Calculated properties

At the RPBE level, HfTiGe2O8 [Immm] shows a volume of the unit cell of 264.4 Å³ and a number of atoms in the cell of 24.
According to SevenNet-l3i5+D3(BJ) (machine-learned potential), AlGaO3 [Cmc21] has a unit cell volume (Z = 4) of 201.2 Å³.
At the HSE06 level, LaTeI [Pmmn] shows a conventional cell volume of 294.4 Å³, a number of atoms in the cell of 6 and a volume per atom of 49.07 Å³.
According to r2SCAN, Ca₂PtAu [Fm3̄m] has a unit cell volume of 353.9 Å³, a number of atoms in the cell of 16 and a volume per atom of 22.12 Å³.
According to PBEsol, Ta₃WB₃ [R3m] has a unit cell volume (hexagonal axes, 21 atoms) of 266.0 Å³.
According to r2SCAN, Fr2AgCmF6 [Fm-3m] has a conventional cell volume (40 atoms) of 842.4 Å³.
At the SOGGA level, Mg₃ZnSeTe₃ [Cm] shows a cell volume of 478.4 Å³ and a number of formula units Z of 2.
At the r²SCAN+rVV10 level, Nb₂CuAl₃ [P6₃/mmc] shows a volume of the unit cell of 180.0 Å³ and a number of formula units Z of 2.
According to r2SCAN, γ-trisilicon tetranitride has a volume of the unit cell (56 atoms) of 462.1 Å³ and a volume per atom of 8.252 Å³.
At the PBE+U level, rutile-type tungsten(IV) oxide shows a cell volume V (6 atoms) of 67.82 Å³ and a volume per atom of 11.30 Å³.
At the r²SCANh level, Ag₁₆Zn₈SnSi₇O₃₂ [P1] shows a cell volume (64 atoms) of 842.2 Å³.
At the r²SCAN+rVV10 level, C₁₄H₁₂Cl₂N₂ [P2₁/c] shows a volume of the conventional unit cell of 600.0 Å³ and a number of atoms in the cell of 60.
At the HSE06 level, Lu5ScBi3Te3 [Cm] shows a cell volume (24 atoms) of 679.2 Å³.
At the r²SCAN+D3 level, trigonal tellurium [P3₁21] shows a cell volume of 103.1 Å³ and a number of atoms in the cell of 3.
At the SevenNet-0 (machine-learned potential) level, Cd₃ZnS₂Te₂ [P3m1] shows a unit cell volume of 235.6 Å³ and a number of atoms in the cell of 8.
According to r2SCAN, NaRuO3 [Fd-3m] has a conventional cell volume (80 atoms) of 1027 Å³ and a volume per atom of 12.84 Å³.